| Crystal | Space group | System | Method | Remark | Result |
|---|---|---|---|---|---|
| PdS2(001) covered by WSi2(110) | - | - | r2SCAN+rVV10 | - | minimum distance across the interface d_min 2.22 Å; interface dipole -0.56 eV |
| Rb2AgAmBr6 | C2/m | - | r2SCAN+rVV10 | - | magnetic moment on the americium atom 5.87 μ_B |
| Pd6AgAl | P4/mmm | - | DFT-r2SCAN | - | Vzz at the Ag nucleus 0.76 ×10²¹ V/m²; electric field gradient asymmetry η at the silver nucleus 0.00; Vzz at the Al nucleus -0.47 ×10²¹ V/m²; electric field gradient asymmetry η at the aluminum nucleus 0.00; magnitude of e²qQ/h at the Al site 1.66 MHz; position of the highest-frequency peak in the aluminum NQR spectrum 0.497 MHz |
| Hg4Se3S | Pmn21 | - | r2SCAN + SOC | The undoped crystal's own electrons and holes change the coefficient by 10 μV/K or more up to 10¹⁹ per cm³ at 300 K, up to 10²⁰ at 600 K and up to 10²⁰ at 900 K, and the second set's often at heavier doping and lower temperature too. Those values, of which some even have their sign reversed, hang on the gap, and on giving electrons and holes the same relaxation time. r2SCAN usually makes a gap too narrow. HSE06 gives these bands a gap of 0.01 eV | S_undoped(300 K) with DOS scattering -100 μV K⁻¹; S_undoped(600 K) with DOS scattering -76 μV K⁻¹; S_undoped(900 K) with DOS scattering -65 μV K⁻¹ |
| In3GaF6 | Fmmm | - | DFT-r2SCAN | has imaginary modes; without LO-TO splitting | maximum zone-center phonon frequency (no LO-TO splitting) 517 1/cm |
| Ba3In2O6 | I4/mmm | - | DFT-r2SCAN | - | band gap pressure coefficient 16.0 meV/GPa; calculated dE_g/d ln V -1.60 eV; bulk modulus under hydrostatic loading 100 GPa |
| K2ZrNb6Cl18 | R-3 | - | DFT-r2SCAN | - | magnetic moment on the zirconium atom 0.50 μ_B |
| Ca6SeS5 | C2/m | temperature: 600 K | DFT-r2SCAN | - | intragranular κ_lat along the a axis (grain size 100 nm) 3.5 W m⁻¹ K⁻¹; lattice thermal conductivity along the b axis within a single 100 nm grain 3.3 W m⁻¹ K⁻¹; c-axis κph within one 100 nm crystallite 3.6 W m⁻¹ K⁻¹ |
| TmH2Cl | R-3m | - | r2SCAN+rVV10 | 4f levels left out | calculated VBM–CBM gap 2.07 eV |
| Li3YAs2 | - | (10-10) film, about 11 Å thick (on the ordered crystal's own axes) | HSEsol | - | calculated direct gap Eg,dir 0.828 eV |
| AgCrHfS4 | Imma | - | DFT-r2SCAN | - | electron DOS mass mde 0.64 m₀; CB effective density of states at 300 K 1.3e+19 per cm³; splitting between the lowest CB and the next like-spin CB 0.02 eV; valence-band hole effective mass 0.93 m₀; mh* (DOS) 1.3 m₀; NV (300 K) 3.8e+19 per cm³ |
| Zn2Zr3O8 | C2/m | - | DFT-HSE06 | - | volume 12.8 A^3/atom |
| Ho2Si4CN6 | P21/c | point defect V_Si, Wyckoff 4e, fractional coordinates (0.18, 0.23, 0.66), defect formation energy minimized over allowed chemical potentials | r2SCAN with HSE06 band edges | further charges may be stable | formation energy at the VBM for charge state -3 13.91 eV; formation energy at the VBM for charge state -4 16.43 eV |
| ScPt2In | I-4m2 | - | r2SCAN+D3(BJ)-ATM+SOC | - | formation enthalpy -0.94 eV per atom |
| Cs6Cu2Si2Te7Se | Cm | temperature: 300 | Boltzmann equation in the hybrid HSE06 | - | average lattice thermal conductivity at 300 K (HSE06) 0.23 W m⁻¹ K⁻¹; lowest principal lattice thermal conductivity (LTC) at 300 K from an HSE06 phonon BTE calculation 0.16 W m⁻¹ K⁻¹; κL anisotropy (max/min) at 300 K from the HSE06 phonon BTE 2.18; average fractional linewidth Γ/ω at T = 300 K from the HSE06 phonon BTE 7.12 %; coherence (tunnelling) conductivity normalised to total κL at 300 K (HSE06 + BTE) 37.41 % |
| Cu(111)/MnP-structured NiSi(210) | - | - | r2SCAN+rVV10 | - | interfacial work of separation 3.14 J/m2; Wad (capped at 2γ_metal) 3.14 J/m2; Young–Dupré contact angle 46 deg; equilibrium interface separation deq 1.60 Å |